DFT results

Calculations on Cl₃Cs₂K₅O₂ (space group I4/mmm) with r2SCAN+rVV10 shifted to the HSE06 gap yield an ordinary index n_o at 589 nm (E ⊥ c) of 1.62 and a c-axis refractive index at 589 nm of 1.74.
With r2SCAN+U shifted to the HSE06 gap, we obtain for Ba₅Co₅FO₁₃ (space group Cc) a principal refractive index at 589 nm (7° from a) of 2.41, a b-axis refractive index at 589 nm of 2.44 and a refractive index at 589 nm nearly normal to the ab plane of 2.58.
With r2SCAN+U shifted to the HSE06 gap, we obtain for Sr2Fe2F10·H2O (space group Cmce) a n_a(589 nm) of 1.56, a b-axis refractive index at 589 nm of 1.53 and a c-axis refractive index at 589 nm of 1.53.
Calculations on Na2IrH2F8 (space group C2/m) with r2SCAN shifted to the HSE06 gap yield a principal refractive index at 589 nm (31° from a) of 1.52, a b-axis refractive index at 589 nm of 1.54 and a refractive index at 589 nm at 56° to the c axis of 1.54.
With r2SCAN shifted to the HSE06 gap, we obtain for GeHNa (space group P2₁/m) a principal refractive index at 589 nm (8° from a) of 2.63, a refractive index at 589 nm nearly normal to the ab plane of 3.05 and a b-axis refractive index at 589 nm of 4.49.
Calculations on ClH₄Rb (space group Pmmn) with r2SCAN shifted to the HSE06 gap yield a n_a(589 nm) of 1.48, a b-axis refractive index at 589 nm of 1.50 and a c-axis refractive index at 589 nm of 1.52.
With r2SCAN+rVV10 shifted to the HSE06 gap, we obtain for HgAl2Te4 (space group I-4) an ordinary index n_o at 589 nm (E ⊥ c) of 3.35 and a c-axis refractive index at 589 nm of 3.30.
With r2SCAN shifted to the HSE06 gap, we obtain for lithium tantalate (LiTaO₃) (space group P1̄) a 589 nm refractive index along an indicatrix axis inclined at 24° to b of 1.86, a principal refractive index at 589 nm (25° from a) of 1.97 and a refractive index at 589 nm at 4° to the c axis of 1.99.
With r2SCAN+rVV10 shifted to the HSE06 gap, we obtain for C₁₄H₁₄BrFO (space group P1) a principal refractive index at 589 nm (52° from a) of 1.62, a refractive index at 589 nm at 26° to the c axis of 1.80 and a 589 nm refractive index along an indicatrix axis inclined at 35° to b of 2.01.
Calculations on BrHTeTh (space group R3m) with r2SCAN+rVV10 shifted to the HSE06 gap yield an ordinary index n_o at 589 nm (E ⊥ c) of 2.94 and a c-axis refractive index at 589 nm of 2.70.
Calculations on Cl₆CsRb₂U (space group P2₁/c) with r2SCAN+U shifted to the HSE06 gap yield a refractive index at 589 nm at 22° to the c axis of 1.65, a b-axis refractive index at 589 nm of 1.66 and a principal refractive index at 589 nm (11° from a) of 1.66.
Calculations on KAg2F3 (space group Cmc21) with r2SCAN shifted to the HSE06 gap yield a n_a(589 nm) of 1.76, a b-axis refractive index at 589 nm of 1.77 and a c-axis refractive index at 589 nm of 1.74.